DFT results

Within DFT-PBEsol, AsTaO4 in Cmmm, #65 is found to have a unit cell volume of 144.5 Å³ and a number of atoms in the cell of 12.

Al2TiO5 in C2/c was studied in DFT-r2SCAN, where its volume of the unit cell equals 300.2 Å³ and its number of atoms in the cell equals 32.

α-aluminum arsenate was studied in DFT-PBEsol, where its volume of the unit cell (18 atoms) equals 250.1 Å³ and its volume per atom equals 13.90 Å³.

BaCu2O3 in P4_32_12, #96 was studied in r2SCAN+U, where its conventional cell volume (24 atoms) equals 332.2 Å³ and its volume per atom equals 13.84 Å³.

NbPtCu4 in F-43m, #216 was studied in DFT-r2SCAN, where its conventional cell volume (Z = 4) equals 308.4 Å³.

NaMg30AlO32 in P4/mmm was studied in DFT-r2SCAN, where its unit cell volume (Z = 1) equals 595.2 Å³.

Within rVV10, C4Cl4S3 in P-1, #2 is found to have a unit cell volume of 446.8 Å³ and a number of formula units Z of 2.

Within DFT (LDA), GaAlPSb in P3m1, #156 is found to have a unit cell volume of 95.33 Å³, a number of atoms in the cell of 4 and a volume per atom of 23.83 Å³.